Calculated properties

formula  symmetry  functional  result
ZnAl2HfO6  P-3m1  PBE+D3(BJ)  volume of the conventional unit cell 112.6 Å³; number of formula units Z 1; volume per atom 11.26 Å³
In$_{6}$GaAlN$_{8}$  Pm  PET-OMAD-S (machine-learned potential)  volume of the conventional unit cell 229.7 Å³; number of formula units Z 1; volume per atom 14.36 Å³
La$_{3}$Zn$_{4}$Sn$_{2}$  C2/m  DFT (r2SCAN)  volume of the conventional unit cell 456.7 Å³; number of atoms in the cell 18
Li$_{2}$Th$_{5}$Sb$_{4}$O$_{6}$  P4mm  DFT (r2SCAN)  volume of the conventional unit cell 346.6 Å³; number of atoms in the cell 17; volume per atom 20.39 Å³
Ba$_{3}$Nb$_{2}$O$_{8}$  C2/m  DFT (r2SCAN)  volume of the conventional unit cell 420.9 Å³; number of formula units Z 2; volume per atom 16.19 Å³
TaAs  I4$_{1}$md  MACE-MPA-0 (machine-learned potential)  volume of the conventional unit cell (Z = 4) 139.6 Å³; volume per atom 17.45 Å³
ordered Rb$_{0.5}$K$_{0.5}$Au$_{3}$S$_{2}$  Cm  DFT (PBE)  volume of the conventional unit cell 697.3 Å³; number of atoms in the cell 24
(CNCl)(CCl$_{4}$)  P2$_{1}$/m  DFT (r2SCAN)  volume of the conventional unit cell 436.3 Å³; number of atoms in the cell 16; volume per atom 27.27 Å³
Tl$_{3}$PO$_{4}$  P6$_{3}$  DFT (r2SCAN)  volume of the conventional unit cell 320.3 Å³; number of formula units Z 2; volume per atom 20.02 Å³
Li$_{3}$TaO$_{4}$  I$\bar{4}$2m  DFT (r2SCAN)  volume of the conventional unit cell 182.2 Å³; number of formula units Z 2
SrLuCo4Ge4  Cmmm  hybrid DFT (HSE06)  volume of the conventional unit cell 318.2 Å³; number of atoms in the cell 20; volume per atom 15.91 Å³
AuAgCd$_{2}$  Pmm2  DFT (PBEsol)  volume of the conventional unit cell (4 atoms) 72.62 Å³